Simulation summary

- body-centered tetragonal zinc monoxide: GGA-PBE cell volume (8 atoms) 103.9 Å³, volume per atom 12.99 Å³
- ScAl [Fd-3m]: PET-OMat-S (machine-learned potential) cell volume (Z = 8) 314.0 Å³
- LuTiSeO$_6$ [P312]: GGA-PBE cell volume (Z = 1) 105.8 Å³, volume per atom 11.76 Å³
- chalcopyrite CuBS$_2$: GGA-PBEsol cell volume 220.5 Å³, number of atoms in the cell 16, volume per atom 13.78 Å³
- Mn$_8$Sn [I4/mmm]: PET-OMat-S (machine-learned potential) cell volume (18 atoms) 213.9 Å³, volume per atom 11.89 Å³
- V$_3$Rh$_2$ [C2/c]: r²SCAN cell volume 269.7 Å³, number of atoms in the cell 20
- KBa$_2$BiO$_5$ [Immm]: MACE-MPA-0 (machine-learned potential) cell volume (18 atoms) 357.7 Å³
- Ra$_2$SrI$_6$ [P-62m]: r²SCAN+rVV10 cell volume 372.7 Å³, number of formula units Z 1, volume per atom 41.41 Å³